With PBEsol, we obtain for Sr₄MgSe₅ (R-3m, No. 166) a bulk modulus of 48 GPa.
Calculations on Ti₂CuZn (I4/mmm, No. 139) with PET-OMat-S (machine-learned potential) yield an E_form of -0.13 eV atom⁻¹.
With HSE06, we obtain for Hg₃Be₅S₇Se (P3m1, No. 156) (+0.8% equibiaxial strain in (10-10)) a calculated minimum direct band gap of 1.230 eV, an elastic strain energy of 1.351 meV/atom and an average in-plane stress (tensile positive) of 1.259 GPa.
Calculations on AgHgSBr (Pmma) with r2SCAN + SOC yield a thermopower S (undoped, T = 900 K) of -734 uV/K.
With r2SCAN, we obtain for wurtzite-stannite Cu₂ZnGeS₄ (Pmn2₁, No. 31) (temperature: 300 K) a lattice thermal conductivity along the a axis of 9.0 W/mK, a κ_L along b of 7.6 W/mK and a κ_L along c of 9.3 W/mK.
With r2SCAN, we obtain for TiAuGa (F-43m, No. 216) (remark: signs depend on the cell's orientation) a lattice contribution to the linear electro-optic coefficient r41 of -0.48 pm/V.
With r2SCAN+rVV10, we obtain for In₂GaBi (P2₁/m, No. 11) an In 5s projected DOS at the Fermi level (states/eV per In atom) of 0.085, an In 5p projected DOS at the Fermi level (states/eV per In atom) of 0.34, a Ga 4s projected DOS at the Fermi level (states/eV per Ga atom) of 0.087, a Ga 4p projected DOS at the Fermi level (states/eV per Ga atom) of 0.31, a Bi 6s projected DOS at the Fermi level (states/eV per Bi atom) of 0.039 and a Bi 6p projected DOS at the Fermi level (states/eV per Bi atom) of 0.50.
Calculations on amorphous 83.7TiO₂·16.3Ta₂O₅ with r2SCAN+rVV10 (remark: a learned potential made the glass) yield a density (d) of 5.273 g/cm³, a modulus of elasticity in tension of 107.730 GPa, a mean cationic coordination number ⟨CN⟩ of 5.620, an average bond length of 1.947 angstrom and a formation energy E_f of -3.199 eV atom⁻¹.